Computed values

Calculations on type-II clathrate Ge in Fd-3m with r2SCAN meta-GGA yield a stiffness coefficient c11 of 120 GPa, a stiffness coefficient c12 of 33.0 GPa and a stiffness coefficient c44 of 43.1 GPa.